DFT results

Zn4In3HgAl4 (I4mm, No. 107)
functional: r2SCAN+D3(BJ)
unit cell volume (24 atoms): 442.0 Å³